Computed values

Formula	Space group	System	Theory	Remark	Result
Cs2AgNbS4	Fddd, orthorhombic	holes	r2SCAN with spin–orbit coupling	-	highest power factor over relaxation time (300 K) 16 ×10¹⁰ W/(m K² s); highest power factor over relaxation time (600 K) 27 ×10¹⁰ W/(m K² s); highest power factor over relaxation time (900 K) 35 ×10¹⁰ W/(m K² s)
In2AsP	I-42d	electrons	r2SCAN with spin–orbit coupling	The undoped crystal's own electrons and holes change the coefficient by 10 μV/K or more up to 10¹⁸ per cm³ at 900 K, and the second set's often at heavier doping and lower temperature too. Those values hang on the gap, and on giving electrons and holes the same relaxation time. r2SCAN usually makes a gap too narrow. HSE06 gives these bands a gap of 0.88 eV	highest power factor over relaxation time (300 K) 0.79 ×10¹⁰ W/(m K² s); highest power factor over relaxation time (600 K) 2.2 ×10¹⁰ W/(m K² s); highest power factor over relaxation time (900 K) 4.5 ×10¹⁰ W/(m K² s)
ordered Ga0.5Al0.5Sb	P-4m2, tetragonal	holes	HSE06 with spin–orbit coupling	-	highest power factor over relaxation time (with a coefficient of at least 100 microvolt per K, 600 K) 15 ×10¹⁰ W/(m K² s); highest power factor over relaxation time (with a coefficient of at least 100 microvolt per K, 900 K) 33 ×10¹⁰ W/(m K² s)
BaMg(CO3)2	R-3m	holes	r2SCAN with spin–orbit coupling	-	highest power factor over relaxation time (300 K) 8.1 ×10¹⁰ W/(m K² s); highest power factor over relaxation time (600 K) 20 ×10¹⁰ W/(m K² s); highest power factor over relaxation time (900 K) 33 ×10¹⁰ W/(m K² s)
NiAs-type magnesium selenide	P6_3/mmc, hexagonal	conduction-band electrons	r2SCAN with spin–orbit coupling	-	highest power factor over relaxation time (with a coefficient of at least 100 microvolt per K, 300 K) 5.6 ×10¹⁰ W/(m K² s); highest power factor over relaxation time (with a coefficient of at least 100 microvolt per K, 600 K) 51 ×10¹⁰ W/(m K² s)
Cu2BeSiSe4	I-42m, tetragonal	holes	r2SCAN with spin–orbit coupling	The undoped crystal's own electrons and holes change the coefficient by 10 μV/K or more up to 10¹⁸ per cm³ at 900 K, and the second set's often at heavier doping and lower temperature too. Those values hang on the gap, and on giving electrons and holes the same relaxation time. r2SCAN usually makes a gap too narrow. HSE06 gives these bands a gap of 1.63 eV	highest power factor over relaxation time (300 K) 8.9 ×10¹⁰ W/(m K² s); highest power factor over relaxation time (600 K) 33 ×10¹⁰ W/(m K² s); highest power factor over relaxation time (900 K) 58 ×10¹⁰ W/(m K² s)
hexagonal magnesium boron nitride	-	holes	HSE06 with spin–orbit coupling	-	highest power factor over relaxation time (300 K) 15 ×10¹⁰ W/(m K² s); highest power factor over relaxation time (600 K) 32 ×10¹⁰ W/(m K² s); highest power factor over relaxation time (900 K) 47 ×10¹⁰ W/(m K² s)
Ga4SnO8	C2/m, monoclinic	holes	HSE06 with spin–orbit coupling	-	highest power factor over relaxation time (300 K) 11 ×10¹⁰ W/(m K² s); highest power factor over relaxation time (600 K) 16 ×10¹⁰ W/(m K² s); highest power factor over relaxation time (900 K) 19 ×10¹⁰ W/(m K² s)
BaAl2GeS6	P1, triclinic	holes	HSE06 with spin–orbit coupling	-	highest power factor over relaxation time (300 K) 14 ×10¹⁰ W/(m K² s); highest power factor over relaxation time (600 K) 23 ×10¹⁰ W/(m K² s); highest power factor over relaxation time (900 K) 25 ×10¹⁰ W/(m K² s)